Simulation summary

Na₃TiCl₆ in #14 was studied in r2SCAN+U, where its conduction-band density-of-states effective mass equals 3.6 m_0, its N_c at 300 K equals 1.7e+20 cm⁻³, its separation between the lowest conduction band and the next one of the same spin equals 0.00 eV, its energy separation to the opposite-spin conduction band minimum equals 0.66 eV, its hole effective mass equals 11 m_0 and its hole density-of-states effective mass equals 8.0 m_0.
Within r2SCAN meta-GGA, SnSbF₅ in #9 is found to have a conduction-band density-of-states effective mass of 4.7 m_0, a N_c at 300 K of 2.5e+20 cm⁻³, an energy separation between the two lowest conduction bands of 0.24 eV, a hole effective mass of 2.2 m_0, a hole density-of-states effective mass of 2.6 m_0 and an effective valence band density of states (300 K) of 1.1e+20 cm⁻³.
Within r2SCAN meta-GGA, BaSc(AsO₄)₂ in #12 is found to have a conduction-band density-of-states effective mass of 2.4 m_0, a N_c at 300 K of 9.3e+19 cm⁻³, a separation between the lowest conduction band and the next one of the same spin of 3.79 eV, an energy separation to the opposite-spin conduction band minimum of 3.33 eV, a hole effective mass of 2.5 m_0 and a hole density-of-states effective mass of 3.4 m_0.
Within r2SCAN meta-GGA, BaCu(PO₄)Cl in #19 is found to have a conduction-band density-of-states effective mass of 13 m_0, a N_c at 300 K of 1.2e+21 cm⁻³, a separation between the lowest conduction band and the next one of the same spin of 0.00 eV, a hole effective mass of 6.7 m_0, a hole density-of-states effective mass of 6.6 m_0 and an effective valence band density of states (300 K) of 4.3e+20 cm⁻³.
LaScMoO6 in P312 was studied in r2SCAN meta-GGA, where its conduction-band density-of-states effective mass equals 3.2 m_0, its N_c at 300 K equals 1.4e+20 cm⁻³, its energy separation between the two lowest conduction bands equals 0.16 eV, its hole effective mass equals 2.7 m_0, its hole density-of-states effective mass equals 6.3 m_0 and its effective valence band density of states (300 K) equals 4e+20 cm⁻³.
Within r2SCAN+rVV10, K₂ReCl₅F in #107 is found to have a conduction-band density-of-states effective mass of 12 m_0, a N_c at 300 K of 1.1e+21 cm⁻³, a separation between the lowest conduction band and the next one of the same spin of 0.07 eV, a hole effective mass of 2.3 m_0, a hole density-of-states effective mass of 3.5 m_0 and an effective valence band density of states (300 K) of 1.7e+20 cm⁻³.
LaCeCu2O2Te2 in P4mm was studied in r2SCAN meta-GGA, where its conduction-band density-of-states effective mass equals 11 m_0, its N_c at 300 K equals 9.6e+20 cm⁻³, its separation between the lowest conduction band and the next one of the same spin equals 0.00 eV, its hole effective mass equals 13 m_0, its hole density-of-states effective mass equals 9.0 m_0 and its effective valence band density of states (300 K) equals 6.8e+20 cm⁻³.
Within r2SCAN meta-GGA, NaFeAlH6 in P312 is found to have a conduction-band density-of-states effective mass of 1.8 m_0, a N_c at 300 K of 6e+19 cm⁻³, an energy separation between the two lowest conduction bands of 1.22 eV, a hole effective mass of 9.4 m_0, a hole density-of-states effective mass of 14 m_0 and an effective valence band density of states (300 K) of 1.3e+21 cm⁻³.
Within r2SCAN+rVV10, C3H5F5O2S in P21/c is found to have a conduction-band density-of-states effective mass of 3.4 m_0, a N_c at 300 K of 1.6e+20 cm⁻³, an energy separation between the two lowest conduction bands of 0.00 eV, a hole density-of-states effective mass of 28 m_0, an effective valence band density of states (300 K) of 3.8e+21 cm⁻³ and an energy separation ΔE to the next valence band of 0.00 eV.
Ag₆Se₂ClF in #146 was studied in r2SCAN meta-GGA, where its conduction-band density-of-states effective mass equals 0.40 m_0, its N_c at 300 K equals 6.2e+18 cm⁻³, its energy separation between the two lowest conduction bands equals 2.46 eV, its hole effective mass equals 2.1 m_0, its hole density-of-states effective mass equals 7.9 m_0 and its effective valence band density of states (300 K) equals 5.6e+20 cm⁻³.
Ca₂YVO₆ in #14 was studied in r2SCAN meta-GGA, where its conduction-band density-of-states effective mass equals 2.4 m_0, its N_c at 300 K equals 9.5e+19 cm⁻³, its energy separation between the two lowest conduction bands equals 0.00 eV, its hole effective mass equals 4.9 m_0, its hole density-of-states effective mass equals 13 m_0 and its effective valence band density of states (300 K) equals 1.1e+21 cm⁻³.
PdC10N2H8I2Cl2 in P-1 was studied in r2SCAN+rVV10, where its conduction-band density-of-states effective mass equals 6.6 m_0, its N_c at 300 K equals 4.2e+20 cm⁻³, its energy separation between the two lowest conduction bands equals 0.36 eV, its hole effective mass equals 4.2 m_0, its hole density-of-states effective mass equals 4.8 m_0 and its effective valence band density of states (300 K) equals 2.6e+20 cm⁻³.
Cs₆Au₂H₃Cl in #12 was studied in r2SCAN+rVV10, where its conduction-band density-of-states effective mass equals 0.92 m_0, its N_c at 300 K equals 2.2e+19 cm⁻³, its energy separation between the two lowest conduction bands equals 0.63 eV, its hole effective mass equals 1.0 m_0, its hole density-of-states effective mass equals 0.90 m_0 and its effective valence band density of states (300 K) equals 2.2e+19 cm⁻³.
Within r2SCAN meta-GGA, Na₄BeF₆ in #9 is found to have a conduction-band density-of-states effective mass of 0.63 m_0, a N_c at 300 K of 1.3e+19 cm⁻³, an energy separation between the two lowest conduction bands of 1.34 eV, a hole density-of-states effective mass of 46 m_0, an effective valence band density of states (300 K) of 7.7e+21 cm⁻³ and an energy separation ΔE to the next valence band of 0.00 eV.
Within r2SCAN meta-GGA, Sc₂O₂Se in #70 is found to have a conduction-band density-of-states effective mass of 1.2 m_0, a N_c at 300 K of 3.1e+19 cm⁻³, an energy separation between the two lowest conduction bands of 0.35 eV, a hole effective mass of 0.88 m_0, a hole density-of-states effective mass of 1.0 m_0 and an effective valence band density of states (300 K) of 2.5e+19 cm⁻³.
Within r2SCAN meta-GGA, RhSBr in F-43m is found to have a conduction-band density-of-states effective mass of 0.97 m_0, a N_c at 300 K of 2.4e+19 cm⁻³, an energy separation between the two lowest conduction bands of 0.59 eV, a hole effective mass of 2.7 m_0, a hole density-of-states effective mass of 10 m_0 and an effective valence band density of states (300 K) of 8e+20 cm⁻³.
Within r2SCAN+rVV10, tetragonal BiOI in #129 is found to have a conduction-band density-of-states effective mass of 0.76 m_0, a N_c at 300 K of 1.7e+19 cm⁻³, an energy separation between the two lowest conduction bands of 0.63 eV, a hole effective mass of 0.75 m_0, a hole density-of-states effective mass of 3.7 m_0 and an effective valence band density of states (300 K) of 1.8e+20 cm⁻³.
Within r2SCAN+rVV10, Rb₂AsBr₅ in #107 is found to have a conduction-band density-of-states effective mass of 1.7 m_0, a N_c at 300 K of 5.7e+19 cm⁻³, an energy separation between the two lowest conduction bands of 0.86 eV, a hole effective mass of 2.1 m_0, a hole density-of-states effective mass of 5.5 m_0 and an effective valence band density of states (300 K) of 3.2e+20 cm⁻³.
Cs3NaPu2O9 in P-3m1 was studied in r2SCAN meta-GGA, where its conduction-band density-of-states effective mass equals 7.0 m_0, its N_c at 300 K equals 4.6e+20 cm⁻³, its separation between the lowest conduction band and the next one of the same spin equals 0.00 eV, its hole effective mass equals 3.9 m_0, its hole density-of-states effective mass equals 9.0 m_0 and its effective valence band density of states (300 K) equals 6.8e+20 cm⁻³.
Within r2SCAN+U, CaWF6 in R-3 is found to have a conduction-band density-of-states effective mass of 6.4 m_0, a N_c at 300 K of 4.1e+20 cm⁻³, a separation between the lowest conduction band and the next one of the same spin of 2.19 eV, an energy separation to the opposite-spin conduction band minimum of 1.02 eV, a hole effective mass of 19 m_0 and a hole density-of-states effective mass of 15 m_0.
Within r2SCAN+rVV10, Cs₂NbNiS₄ in #70 is found to have a conduction-band density-of-states effective mass of 13 m_0, a N_c at 300 K of 1.2e+21 cm⁻³, a separation between the lowest conduction band and the next one of the same spin of 0.00 eV, a hole effective mass of 23 m_0, a hole density-of-states effective mass of 11 m_0 and an effective valence band density of states (300 K) of 9.7e+20 cm⁻³.
Within r2SCAN meta-GGA, Ca₄Ta₂O₉ in #14 is found to have a conduction-band density-of-states effective mass of 1.3 m_0, a N_c at 300 K of 3.7e+19 cm⁻³, an energy separation between the two lowest conduction bands of 0.03 eV, a hole effective mass of 13 m_0, a hole density-of-states effective mass of 16 m_0 and an effective valence band density of states (300 K) of 1.6e+21 cm⁻³.
Within r2SCAN meta-GGA, Cs2RhU3O12 in R-3m is found to have a conduction-band density-of-states effective mass of 8.3 m_0, a N_c at 300 K of 6e+20 cm⁻³, a separation between the lowest conduction band and the next one of the same spin of 1.04 eV, a hole effective mass of 3.7 m_0, a hole density-of-states effective mass of 4.9 m_0 and an effective valence band density of states (300 K) of 2.7e+20 cm⁻³.
Within r2SCAN meta-GGA, CaYAsS in #160 is found to have a conduction-band density-of-states effective mass of 0.88 m_0, a N_c at 300 K of 2.1e+19 cm⁻³, an energy separation between the two lowest conduction bands of 2.93 eV, a hole effective mass of 0.54 m_0, a hole density-of-states effective mass of 0.86 m_0 and an effective valence band density of states (300 K) of 2e+19 cm⁻³.
Within r2SCAN meta-GGA, K₆H₂ClF₃ in #12 is found to have a conduction-band density-of-states effective mass of 0.91 m_0, a N_c at 300 K of 2.2e+19 cm⁻³, an energy separation between the two lowest conduction bands of 0.70 eV, a hole effective mass of 8.2 m_0, a hole density-of-states effective mass of 16 m_0 and an effective valence band density of states (300 K) of 1.6e+21 cm⁻³.
Ag₂TcCl₄F₂ in #12 was studied in r2SCAN+rVV10, where its conduction-band density-of-states effective mass equals 9.1 m_0, its N_c at 300 K equals 6.9e+20 cm⁻³, its separation between the lowest conduction band and the next one of the same spin equals 0.61 eV, its hole effective mass equals 4.8 m_0, its hole density-of-states effective mass equals 8.5 m_0 and its effective valence band density of states (300 K) equals 6.2e+20 cm⁻³.
ZnBe3Se4 in P-43m was studied in r2SCAN meta-GGA, where its conduction-band density-of-states effective mass equals 1.0 m_0, its N_c at 300 K equals 2.5e+19 cm⁻³, its energy separation between the two lowest conduction bands equals 0.00 eV, its hole effective mass equals 0.66 m_0, its hole density-of-states effective mass equals 2.2 m_0 and its effective valence band density of states (300 K) equals 8.2e+19 cm⁻³.
In the lab, Si (Fd-3m) shows a hole mass of 0.55 m_e (averaged mass). Within r2SCAN meta-GGA, clathrate-I Si is found to have a conduction-band density-of-states effective mass of 2.6 m_0, a N_c at 300 K of 1e+20 cm⁻³, an energy separation between the two lowest conduction bands of 0.00 eV, a hole effective mass of 0.79 m_0, a hole density-of-states effective mass of 2.1 m_0 and an effective valence band density of states (300 K) of 7.7e+19 cm⁻³.
Sr₂CeHfO₆ in #14 was studied in r2SCAN meta-GGA, where its conduction-band density-of-states effective mass equals 50 m_0, its N_c at 300 K equals 8.7e+21 cm⁻³, its energy separation between the two lowest conduction bands equals 0.00 eV, its hole effective mass equals 4.4 m_0, its hole density-of-states effective mass equals 15 m_0 and its effective valence band density of states (300 K) equals 1.5e+21 cm⁻³.
MgTi11O20 in Pm was studied in r2SCAN+U, where its conduction-band density-of-states effective mass equals 9.5 m_0, its N_c at 300 K equals 7.3e+20 cm⁻³, its separation between the lowest conduction band and the next one of the same spin equals 0.00 eV, its energy separation to the opposite-spin conduction band minimum equals 0.02 eV, its hole effective mass equals 12 m_0 and its hole density-of-states effective mass equals 7.2 m_0.
Sr₂ScMoO₆ in #2 was studied in r2SCAN+U, where its conduction-band density-of-states effective mass equals 1.9 m_0, its N_c at 300 K equals 6.7e+19 cm⁻³, its separation between the lowest conduction band and the next one of the same spin equals 0.11 eV, its hole effective mass equals 5.9 m_0, its hole density-of-states effective mass equals 15 m_0 and its effective valence band density of states (300 K) equals 1.5e+21 cm⁻³.
Within r2SCAN+rVV10, NdTeCl in #129 is found to have a conduction-band density-of-states effective mass of 0.42 m_0, a N_c at 300 K of 6.8e+18 cm⁻³, an energy separation between the two lowest conduction bands of 1.32 eV, a hole effective mass of 0.42 m_0, a hole density-of-states effective mass of 1.1 m_0 and an effective valence band density of states (300 K) of 2.9e+19 cm⁻³.